Calculated properties

According to DFT (r2SCAN), CoNi<sub>9</sub>Rh<sub>2</sub> [P4/mmm, tetragonal] has a maximum ρλ over the transport axes of 8.38 ×10⁻¹⁶ Ω m² and a transport spin polarization P<sub>t</sub> of 39 %.

According to hybrid DFT (HSE06), WAu<sub>5</sub> [Cmmm, orthorhombic] has a mean density of states in a window of roughly ±0.2 eV centred on E<sub>F</sub> of 0.428 states/eV per atom, a VRH shear modulus G of 41.50 GPa, an E<sub>VRH</sub> of 115.5 GPa, a ν<sub>VRH</sub> of 0.391, an aggregate compressional wave velocity V<sub>P</sub> of 3.508 km s⁻¹ and a v<sub>t</sub> (polycrystal) of 1.484 km s⁻¹.